DFT results

r²SCAN gives Sc6MgCo2 (space group Immm) a Sc 3d orbital occupancy per atom of 1.9, a scandium 3d band centre (filled states only, Fermi level at zero) of -1.25 eV, a Co 3d orbital occupancy per atom of 8.0 and a cobalt 3d band centre (filled states only, Fermi level at zero) of -1.71 eV. r²SCAN gives K2MgWO2(PO4)2 (space group P1) an O 2p orbital occupancy per atom of 5.0 and a normalized first moment of the occupied O 2p projected density of states about the VBM of -2.58 eV. r²SCAN+rVV10 gives Ba3LaLuS6 (space group R-3c) a Ba 5p orbital occupancy per atom of 6.0, a normalized first moment of the occupied Ba 5p projected density of states about the VBM of -11.81 eV, a La 5d orbital occupancy per atom of 1.8, a La 4f orbital occupancy per atom of 0.2, a normalized first moment of the occupied La 4f projected density of states about the VBM of -0.96 eV and a Lu 5d orbital occupancy per atom of 2.0. r²SCAN predicts that Sc4Ir2Ag (space group R-3m) has a Sc 3d orbital occupancy per atom of 1.8, a scandium 3d band centre (filled states only, Fermi level at zero) of -2.18 eV, an Ir 5d orbital occupancy per atom of 8.2, an iridium 5d band centre (filled states only, Fermi level at zero) of -2.85 eV, an Ag 4d orbital occupancy per atom of 9.7 and a silver 4d band centre (filled states only, Fermi level at zero) of -5.78 eV. r²SCAN predicts that SiO2 (space group Cmcm) has a Si 3p orbital occupancy per atom of 0.9, a normalized first moment of the occupied Si 3p projected density of states about the VBM of -4.79 eV, an O 2p orbital occupancy per atom of 5.2 and a normalized first moment of the occupied O 2p projected density of states about the VBM of -2.88 eV. r²SCAN+rVV10 predicts that Ba2AlSbTe5 (space group Cmc21) has a Ba 5p orbital occupancy per atom of 6.0, a normalized first moment of the occupied Ba 5p projected density of states about the VBM of -13.16 eV, an Al 3p orbital occupancy per atom of 1.8, a Sb 5s orbital occupancy per atom of 1.9, a normalized first moment of the occupied Sb 5s projected density of states about the VBM of -8.46 eV and a Sb 5p orbital occupancy per atom of 2.6. r²SCAN predicts that Mg6Pd5As (space group Immm) has a Pd 4d orbital occupancy per atom of 9.7, a palladium 4d band centre (filled states only, Fermi level at zero) of -3.12 eV, an As 4s orbital occupancy per atom of 1.9, an arsenic 4s band centre (filled states only, Fermi level at zero) of -11.21 eV, an As 4p orbital occupancy per atom of 4.5 and an arsenic 4p band centre (filled states only, Fermi level at zero) of -3.66 eV. r²SCAN predicts that Nb6InSn (space group Pm-3) has a Nb 4d orbital occupancy per atom of 4.3, a niobium 4d band centre (filled states only, Fermi level at zero) of -1.73 eV, an In 5s orbital occupancy per atom of 1.0, an indium 5s band centre (filled states only, Fermi level at zero) of -6.50 eV, an In 5p orbital occupancy per atom of 2.3 and an indium 5p band centre (filled states only, Fermi level at zero) of -2.52 eV. r²SCAN predicts that Y5GaAl2 (space group I4/mcm) has an Y 4d orbital occupancy per atom of 1.9, an yttrium 4d band centre (filled states only, Fermi level at zero) of -1.40 eV, a Ga 4s orbital occupancy per atom of 1.2, a gallium 4s band centre (filled states only, Fermi level at zero) of -5.98 eV, a Ga 4p orbital occupancy per atom of 2.7 and a gallium 4p band centre (filled states only, Fermi level at zero) of -1.39 eV. r²SCAN+rVV10 gives C14H13BClF2N3O (space group P-1) a F 2p orbital occupancy per atom of 5.5 and a normalized first moment of the occupied F 2p projected density of states about the VBM of -5.80 eV. r²SCAN+rVV10 gives CuC4NH3I (space group P-1) a Cu 3d orbital occupancy per atom of 9.8, a normalized first moment of the occupied Cu 3d projected density of states about the VBM of -1.29 eV, a C 2p orbital occupancy per atom of 2.4, a normalized first moment of the occupied C 2p projected density of states about the VBM of -6.27 eV, a N 2p orbital occupancy per atom of 3.3 and a normalized first moment of the occupied N 2p projected density of states about the VBM of -5.87 eV. r²SCAN gives Zr3Pd2Zn7 (space group R-3m) a Zr 4d orbital occupancy per atom of 3.4, a zirconium 4d band centre (filled states only, Fermi level at zero) of -1.68 eV, a Pd 4d orbital occupancy per atom of 9.4, a palladium 4d band centre (filled states only, Fermi level at zero) of -3.29 eV, a Zn 3d orbital occupancy per atom of 10 and a zinc 3d band centre (filled states only, Fermi level at zero) of -7.40 eV.